Calculated properties

MgCdCoAs₂O₈ in P1 by PBEsol => unit cell volume (13 atoms) 165.1 Å³
Cs₃TlCl₄ in I4/mmm by r2SCAN => unit cell volume (16 atoms) 648.1 Å³
RbTlTe₃ in Cm by r²SCAN+rVV10 => unit cell volume 364.9 Å³, number of formula units Z 2
HfSn₃O₈ in Cmmm by PBEsol => unit cell volume 294.9 Å³, number of formula units Z 2
InGaP₂ in P3m1 by PBEsol => unit cell volume (4 atoms) 90.62 Å³, volume per atom 22.66 Å³
B1 HfC by AM05 => unit cell volume 97.23 Å³, number of atoms in the cell 8
WRh₂ in Cmcm by SevenNet-0 (machine-learned potential) => unit cell volume 175.3 Å³, number of atoms in the cell 12, volume per atom 14.61 Å³
C15 UAl₂ by HSE06 (remark: doubtful) => unit cell volume 465.6 Å³, number of atoms in the cell 24